Computed values

r²SCAN+U predicts that NpBa2CsI8 (P2/m) has a magnetic moment of 4.00 μB per formula unit.

r2SCAN meta-GGA predicts that Fe2CoNa2O5 (Pc) has a magnetic moment of 0.00 μB per formula unit.

r2SCAN meta-GGA predicts that WRuCu2O6 (P1) (remark: the magnetic order is undecided) has a magnetic moment of 0.13 μB per formula unit.

DFT (PBEsol) gives Re3TcC2 (Pmn21) a magnetic moment of 0.00 μB per formula unit.

DFT (PBE) predicts that Sb2B4O9 (P1) has a magnetic moment of 0.00 μB per formula unit.

r²SCAN+U gives CrSn(SO4)2 (C2/m) a magnetic moment of 0.00 μB per formula unit.

r2SCAN meta-GGA predicts that Al4Zr7C10 (P-3m1) has a magnetic moment of 0.00 μB per formula unit.

HSE06+D3 gives Mg(SO3F)2·2H2O (P-1) a magnetic moment of 0.00 μB per formula unit.

HSE06+D3 gives AgIn3Sb2Te2 (P-4m2) a magnetic moment of 0.00 μB per formula unit.

r²SCAN+rVV10 predicts that SrZrN2 (P63/mmc) has a magnetic moment of 0.00 μB per formula unit.

r2SCAN meta-GGA gives Au2NiSr6 (R-3) a magnetic moment of 0.10 μB per formula unit.

r2SCAN meta-GGA predicts that Zn4CuNi3 (Pmm2) has a magnetic moment of 0.00 μB per formula unit.

HSE06 hybrid DFT predicts that MgPo (P6_3mc) has a magnetic moment of 0.00 μB per formula unit.

DFT (PBEsol) predicts that RbFe2As2 (I4/mmm) (remark: other calculations of this phase find no net moment) has a magnetic moment of 1.45 μB per formula unit.

DFT (PBE) predicts that Ca2SrLi2 (P4_2/mnm) has a magnetic moment of 0.00 μB per formula unit.

r2SCAN meta-GGA predicts that PbBa2Cl6 (Fmm2) has a magnetic moment of 0.00 μB per formula unit.